Computed values

Compound  Symmetry  Case  Functional  Seebeck coefficient at 600 K and an electron concentration of 10¹⁹ cm⁻³ (scattering rate proportional to the DOS) [μV K⁻¹]  Thermopower at 600 K for 10¹⁹ cm⁻³ hole doping with a scattering rate proportional to the density of states [μV K⁻¹]
K<sub>3</sub>Au<sub>3</sub>Sb<sub>2</sub>  #166  temperature: 600, doping: 19  scattering in proportion to the density of states in r²SCAN with spin-orbit coupling  -220  237